Calculated properties

LaScO3 (001) on an YScO3 (001) substrate, coincidence cell 2
functional: r2SCAN+rVV10 with HSE06 band edges
valence band offset Ev(LaScO3) − Ev(YScO3): -0.207 eV
conduction band offset Ec(LaScO3) − Ec(YScO3): -0.671 eV

Ag2SeO4 (011) on an InP (110) substrate
functional: r2SCAN+rVV10 with HSE06 band edges
valence band offset Ev(Ag2SeO4) − Ev(InP): -1.46 eV
conduction band offset Ec(Ag2SeO4) − Ec(InP): -0.81 eV

CuAlSe2 (110) on a ZnGeP2 (110) substrate
functional: r2SCAN+rVV10
remark: not checked against measurements
valence band offset Ev(CuAlSe2) − Ev(ZnGeP2): 0.06 eV
conduction band offset Ec(CuAlSe2) − Ec(ZnGeP2): 0.18 eV

SnSe (100) [Pnma] on an AlInP2 (100) [zincblende (110)] substrate
functional: r2SCAN+rVV10 with HSE06 band edges
valence band offset Ev(SnSe) − Ev(AlInP2): 0.55 eV
conduction band offset Ec(SnSe) − Ec(AlInP2): -0.66 eV